DFT results

At the r²SCAN+U level, Ba6Co3Cu6O22Y3 (space group P2/m, #10) shows a total spin moment per formula unit of 8.39 μB.

At the r²SCAN+rVV10 level, Cs2Te3 (space group Cmc21, #36) shows a total spin moment per formula unit of 0.00 μB.

According to r²SCAN+rVV10, Ag2K2SnTe4 (space group Fmm2, #42) has a total spin moment per formula unit of 0.00 μB.

At the r2SCAN meta-GGA level, MnNa2SSe2 (space group C2/m, #12) shows a total spin moment per formula unit of 0.00 μB.

At the r²SCAN+U level, NiMnAc2O6 (space group R-3) shows a total spin moment per formula unit of 5.0 μB.

According to r2SCAN meta-GGA, Ni3Y (space group R3m, #160) has a total spin moment per formula unit of 0.65 μB.

According to r2SCAN meta-GGA, GdSbZr (space group I4/mmm, #139) has a total spin moment per formula unit of 0.00 μB.

At the vdW-DF3-opt2 level, NbSe5 (space group Cmcm, #63) shows a total spin moment per formula unit of 0.00 μB.

According to vdW-DF-cx, Ag3Co2CuSn2 (space group P-4m2, #115) (remark: another spin order may be lower) has a total spin moment per formula unit of 1.42 μB.

At the r²SCAN+rVV10 level, Cr2CsSb4Sn7V7 (space group Cmmm, #65) (remark: the magnetic order is undecided) shows a total spin moment per formula unit of 2.40 μB.

At the r²SCAN+rVV10 level, Sr2RuC18H18Br2Cl4 (space group P-1, #2) shows a total spin moment per formula unit of 0.00 μB.

At the r2SCAN meta-GGA level, Au4Ti (space group I4/m, #87) shows a total spin moment per formula unit of 0.00 μB.